Within GGA-PBEsol, HfSn<sub>2</sub> [I4/mmm] is found to have an electronic density of states near the Fermi level (within about 0.2 eV) of 0.865 states/eV per atom, an avg. Fermi velocity v<sub>F</sub> of 5.111 10⁵ m/s, a directionally averaged bare plasma frequency of 5.800 eV, a basal-plane Drude plasma energy ħω_p of 5.880 eV, a Drude plasma energy ħω_p along the c axis of 5.637 eV and a directionally averaged resistivity–mean free path product of 9.881 10⁻¹⁶ Ω m².
CZTS [P-42m] was studied in optB86b-vdW, where its electronic density of states near the Fermi level (within about 0.2 eV) equals 0.090 states/eV per atom and its energy per atom referenced to the I-4 structure equals 3.35 meV/atom.